Computed values

Compound  Space group  Theory  Unit-cell volume (Z = 2) [Å³]  Volume per atom [Å³]
CaYPtGa  No. 38  r2SCAN+SOC  188.3  23.53